Q: What does LDA give for C₆H₈N₃O₅Re (space group P1̄, No. 2)?
A: The conventional cell volume is 409.7 Å³ and the number of atoms in the cell is 46.

Task: estimate the r2SCAN result for Mg₇Ti₁₀N₁₈ (space group C2, No. 5).
Answer: unit cell volume 699.3 Å³ and number of atoms in the cell 70

Task: estimate the PBEsol+D3(BJ) result for ZnAl₂SeTe₃ (space group P1, No. 1).
Answer: volume of the unit cell (7 atoms) 188.6 Å³ and volume per atom 26.95 Å³

Task: estimate the r²SCAN+rVV10 result for CuScSeS (space group P3m1, No. 156).
Answer: unit-cell volume 77.96 Å³ and number of atoms in the cell 4

Q: What does PBEsol give for Sc3Ru2Si (space group P4/mmm)?
A: The cell volume (6 atoms) is 97.39 Å³ and the volume per atom is 16.23 Å³.

Q: What does PBEsol give for hexagonal close-packed Pd?
A: The unit cell volume is 29.32 Å³ and the number of atoms in the cell is 2.

Q: What does PBE give for Re₃S₂I₂Br₃ (space group C2/m, No. 12)?
A: The volume of the conventional unit cell is 1820 Å³ and the number of formula units Z is 4.

Task: estimate the MACE-MPA-0+D3(BJ) (machine-learned potential) result for Pb₃Zr₂TiO₉ (space group P3m1, No. 156).
Answer: conventional cell volume (15 atoms) 212.4 Å³

Q: What does r2SCAN give for AlTaO₄ (space group P2₁/c, No. 14)?
A: The unit cell volume is 124.2 Å³ and the number of atoms in the cell is 12.

Q: What does r2SCAN give for HfTa₂C₃ (space group Immm, No. 71)?
A: The conventional cell volume is 138.1 Å³ and the number of atoms in the cell is 12.

Task: estimate the HISS result for Mg₂ScWS₃O₃ (space group P1, No. 1).
Answer: cell volume (Z = 1) 156.2 Å³

Q: What does r²SCAN+rVV10 give for SrPtBi₂ (space group Cmcm, No. 63)?
A: The cell volume V is 469.0 Å³ and the number of atoms in the cell is 16.

Q: What does PBEsol give for PtNiGe2 (space group Pmc21)?
A: The volume of the unit cell is 116.8 Å³ and the number of formula units Z is 2.

Q: What does PET-OMat-S (machine-learned potential) give for ordered In₀.₆Al₀.₄As₀.₄Sb₀.₆ (space group R3m, No. 160)?
A: The volume of the unit cell (hexagonal axes) is 933.5 Å³, the number of atoms in the cell is 30 and the volume per atom is 31.12 Å³.

Q: What does r2SCAN give for Ce₃O₂N₂Te (space group P4̄m2, No. 115)?
A: The cell volume is 142.9 Å³ and the number of formula units Z is 1.

Q: What does rev-vdW-DF2 give for Ca₃BN₃ (space group P4/mmm, No. 123)?
A: The conventional cell volume (7 atoms) is 102.8 Å³.

Q: What does HSE06 give for LiCa₂AgBr₆ (space group R3, No. 146)?
A: The unit cell volume (hexagonal axes) is 880.3 Å³, the number of formula units Z is 3 and the volume per atom is 29.34 Å³.

Task: estimate the PBEsol result for Sn6Se2Te3S (space group C2).
Answer: unit cell volume 677.3 Å³ and number of atoms in the cell 24

Q: What does PBE give for AgRhO₃ (space group Im3̄, No. 204)?
A: The volume of the conventional unit cell (40 atoms) is 446.8 Å³.

Task: estimate the HSE06 result for LaNi2Ge2 (space group I4/mmm).
Answer: unit-cell volume 172.5 Å³ and number of atoms in the cell 10

Q: What does r2SCAN give for TiC (space group P63/mmc)?
A: The unit cell volume is 83.60 Å³ and the number of formula units Z is 4.

Task: estimate the PBEsol result for Th₂Cu (space group I4/mcm, No. 140).
Answer: volume of the conventional unit cell (Z = 4) 292.5 Å³ and volume per atom 24.37 Å³

Q: What does r2SCAN give for CaV2S3 (space group R-3c)?
A: The unit cell volume (hexagonal axes) is 654.1 Å³, the number of atoms in the cell is 36 and the volume per atom is 18.17 Å³.

Task: estimate the BEEF-vdW result for Hf₂Zr₂Co₄ZnCd (space group C2, No. 5).
Answer: unit cell volume 329.6 Å³ and number of formula units Z 2

Q: What does r²SCAN+SOC give for ZrNb₂N₃ (space group P4/nmm, No. 129)?
A: The cell volume V is 134.4 Å³ and the number of atoms in the cell is 12.

Task: estimate the r2SCAN result for LaYO₂(O₂) (space group C2/m, No. 12).
Answer: cell volume V 357.1 Å³ and number of formula units Z 4

Q: What does PBE give for AuGa₂ (space group I4/mcm, No. 140)?
A: The cell volume V is 224.4 Å³ and the number of formula units Z is 4.

Task: estimate the r2SCAN result for CaAg₄O₃ (space group P1̄, No. 2).
Answer: volume of the conventional unit cell (Z = 10) 1292 Å³

Q: What does r2SCAN give for BaMo₆O₁₂ (space group R3̄, No. 148)?
A: The volume of the unit cell (hexagonal axes) is 714.2 Å³ and the number of formula units Z is 3.

Task: estimate the r2SCAN result for ZrFe₂In (space group P4/mmm, No. 123) (remark: doubtful: it relaxed to a cell whose proportions differ from the given one's by over 8%).
Answer: unit cell volume (4 atoms) 68.00 Å³

Task: estimate the r2SCAN result for Y₄Sb₃S (space group Pmm2, No. 25).
Answer: conventional cell volume (8 atoms) 229.4 Å³

Q: What does r²SCAN+rVV10 give for GeSi₄C₅ (space group P2₁, No. 4)?
A: The unit cell volume is 212.0 Å³ and the number of formula units Z is 2.